Computed values

MACE-MPA-0 (machine-learned potential) gives NiAs-type magnesium selenide (space group P63/mmc, no. 194) a unit cell volume of 84.25 Å³ and a number of formula units Z of 2. PBEsol predicts that tetragonal LaRhSi3 (space group I4mm, no. 107) has a unit cell volume of 176.0 Å³ and a number of formula units Z of 2. PET-MAD-S 1.6 (machine-learned potential) predicts that hexagonal In3Sr (space group P63/mmc, no. 194) has a unit cell volume of 230.6 Å³ and a number of formula units Z of 2. r²SCAN gives ScCo7Ga16 (space group C2/m) a unit cell volume of 741.1 Å³ and a number of formula units Z of 2. r²SCAN predicts that hexagonal ScNb3Se6 (space group P63/mcm, no. 193) has a unit cell volume of 429.6 Å³, a number of formula units Z of 2 and a volume per atom of 21.48 Å³. r²SCAN predicts that cubic LiPd2Cu (space group Fm-3m, no. 225) has a unit cell volume (16 atoms) of 209.8 Å³. MACE-MPA-0 (machine-learned potential) gives monoclinic IrPt3Ge2Si2 (space group Pm, no. 6) a unit cell volume of 126.2 Å³, a number of formula units Z of 1 and a volume per atom of 15.78 Å³. vdW-DF-cx gives trigonal calcium iodide (CaI2) (space group P-3m1, no. 164) a unit cell volume of 119.0 Å³, a number of atoms in the cell of 3 and a volume per atom of 39.66 Å³. PBEsol predicts that rhombohedral thallium bismuth sulfide (TlBiS2) (space group R-3m, no. 166) has a unit cell volume (hexagonal axes) of 313.7 Å³, a number of atoms in the cell of 12 and a volume per atom of 26.14 Å³. r2SCAN+rVV10 predicts that LiInP2Se6 (space group P-31c) has a unit cell volume of 480.2 Å³, a number of formula units Z of 2 and a volume per atom of 24.01 Å³. r2SCAN+rVV10 gives NH4TcO4 (space group I41/a) a unit cell volume of 419.6 Å³, a number of formula units Z of 4 and a volume per atom of 10.49 Å³. r²SCAN gives hexagonal barium nickelate (BaNiO3) (space group P63mc, no. 186) (remark: doubtful) a unit cell volume (Z = 2) of 132.1 Å³. r²SCAN predicts that GaAlSiO5 (space group Pc) has a unit cell volume (Z = 4) of 357.4 Å³. r²SCAN gives tetragonal CoNiAl2 (space group P4/mmm, no. 123) a unit cell volume (Z = 1) of 46.64 Å³. EAM (force field) predicts that orthorhombic PtAg (space group Fddd, no. 70) has a unit cell volume of 243.5 Å³ and a number of atoms in the cell of 16. SevenNet-l3i5 (machine-learned potential) predicts that tetragonal yttrium niobate (YNbO4) (space group P-4m2, no. 115) has a unit cell volume of 70.67 Å³, a number of atoms in the cell of 6 and a volume per atom of 11.78 Å³. r2SCAN+D3(BJ) predicts that monoclinic Sn2TiSe5S (space group Cm, no. 8) has a unit cell volume (Z = 2) of 443.4 Å³ and a volume per atom of 24.63 Å³. r²SCAN predicts that monoclinic HfGe (space group P21/m, no. 11) has a unit cell volume of 72.47 Å³, a number of formula units Z of 2 and a volume per atom of 18.12 Å³. r²SCAN predicts that monoclinic Tl2MoO6 (space group C2/c, no. 15) has a unit cell volume of 950.4 Å³ and a number of atoms in the cell of 72. PBEsol predicts that double perovskite LiLa2NbO6 has a unit cell volume (20 atoms) of 253.2 Å³. r²SCAN predicts that orthorhombic BaSi6ON8 (space group Imm2, no. 44) has a unit cell volume (32 atoms) of 382.1 Å³ and a volume per atom of 11.94 Å³. PBE+D3 predicts that orthorhombic CsRb6Na5O12 (space group Pmm2, no. 25) has a unit cell volume (Z = 1) of 457.5 Å³. r2SCAN+D3(BJ)-ATM gives orthorhombic Ta3MoAsP3 (space group Amm2, no. 38) a unit cell volume of 251.3 Å³, a number of atoms in the cell of 16 and a volume per atom of 15.71 Å³. vdW-DF-C09 predicts that hcp cadmium (space group P63/mmc, no. 194) has a unit cell volume (2 atoms) of 40.83 Å³ and a volume per atom of 20.42 Å³. r²SCAN gives Eu2Ga3Ge (space group P-6m2) a unit cell volume (Z = 2) of 281.9 Å³. r2SCANh gives Cs2Ge4O9 (space group P63/m) a unit cell volume of 445.8 Å³, a number of atoms in the cell of 30 and a volume per atom of 14.86 Å³. PBEsol gives orthorhombic LaCoH3 (space group Cmcm, no. 63) a unit cell volume (Z = 4) of 211.6 Å³. r²SCAN predicts that rhombohedral CuZnAuS2 (space group R3m, no. 160) has a unit cell volume (hexagonal axes) of 298.2 Å³ and a number of formula units Z of 3. PBE+D3 predicts that tetragonal MgHg2Te3 (space group I-4m2, no. 119) has a unit cell volume of 421.2 Å³ and a number of formula units Z of 2. HSE12s predicts that tetragonal Sc3RhNi2 (space group P4/mmm, no. 123) has a unit cell volume (6 atoms) of 95.75 Å³. r2SCAN+rVV10 predicts that CaVBr5Cl (space group P1) has a unit cell volume of 235.9 Å³ and a number of atoms in the cell of 8. r²SCAN predicts that WC-type NbN (space group P-6m2) has a unit cell volume of 21.72 Å³ and a number of formula units Z of 1.